{"compound": "Cr3O4(OH)2", "space_group": "Cm", "method": "r2SCAN+U", "magnetic moment per formula unit [μB]": 8.00}
{"compound": "Cd5B3O9F", "space_group": "Cm", "method": "r2SCAN", "magnetic moment per formula unit [μB]": 0.00}
{"compound": "MnSr2SbO6", "space_group": "I4/mmm", "method": "r2SCAN", "magnetic moment per formula unit [μB]": 4.0}
{"compound": "HgAgNa4F8", "space_group": "Cmmm", "method": "r2SCAN", "magnetic moment per formula unit [μB]": 0.00}
{"compound": "CdNiCo2N", "space_group": "P4/mmm", "method": "WC", "remark": "another spin order may be lower", "magnetic moment per formula unit [μB]": 2.20}
{"compound": "AlTl2NaF6", "space_group": "Fm-3m", "method": "r2SCAN+rVV10", "magnetic moment per formula unit [μB]": 0.00}
{"compound": "Zr2MgO5", "space_group": "C2/c", "method": "r2SCAN", "magnetic moment per formula unit [μB]": 0.00}
{"compound": "VAl", "space_group": "Cmmm", "method": "r2SCAN", "magnetic moment per formula unit [μB]": 0.00}
{"compound": "BaSbN", "space_group": "Pnma", "method": "r2SCAN+rVV10", "magnetic moment per formula unit [μB]": 0.00}
{"compound": "SmCs2F5", "space_group": "Pnma", "method": "r2SCAN+rVV10", "remark": "4f moments left out", "magnetic moment per formula unit [μB]": 0.00}
{"compound": "PbZnNi6", "space_group": "P-6m2", "method": "v2-sregTM", "remark": "another spin order may be lower", "magnetic moment per formula unit [μB]": 1.46}
{"compound": "Cu32MgHg15O64", "space_group": "I-4", "method": "PBEsol", "magnetic moment per formula unit [μB]": 0.00}
{"compound": "Ca3MnO4", "space_group": "R-3m", "method": "r2SCAN", "magnetic moment per formula unit [μB]": 0.00}
{"compound": "ZnCdEu2", "space_group": "P4/mmm", "method": "r2SCAN+rVV10", "magnetic moment per formula unit [μB]": 0.00}
{"compound": "MgMn2Ti", "space_group": "P4/mmm", "method": "PBEsol", "remark": "doubtful; another spin order may be lower", "magnetic moment per formula unit [μB]": 3.68}
{"compound": "HgLi2GeO4", "space_group": "I-42m", "method": "r2SCAN+rVV10", "magnetic moment per formula unit [μB]": 0.00}
{"compound": "AlRhVHf", "space_group": "F-43m", "method": "r2SCAN", "magnetic moment per formula unit [μB]": 3.0}
{"compound": "AlZnPd2", "space_group": "Fm-3m", "method": "r2SCAN", "magnetic moment per formula unit [μB]": 0.00}
{"compound": "PtSnO4(CO2)", "space_group": "P21", "method": "r2SCAN+rVV10", "magnetic moment per formula unit [μB]": 0.00}
{"compound": "Ir3TeIBr6", "space_group": "R3m", "method": "r2SCAN+rVV10", "magnetic moment per formula unit [μB]": 0.00}
{"compound": "VBiF6", "space_group": "R-3", "method": "r2SCAN", "remark": "doubtful: it relaxed to a cell whose proportions differ from the given one's by over 8%; another spin order may be lower", "magnetic moment per formula unit [μB]": 2.0}
{"compound": "V2CoO6", "space_group": "Pbcn", "method": "r2SCAN+U", "remark": "the magnetic order is undecided", "magnetic moment per formula unit [μB]": 3.00}
{"compound": "TiZr3S6", "space_group": "C2/m", "method": "r2SCAN", "magnetic moment per formula unit [μB]": 0.00}
{"compound": "Cs3BP2", "space_group": "Immm", "method": "r2SCAN+rVV10", "magnetic moment per formula unit [μB]": 0.00}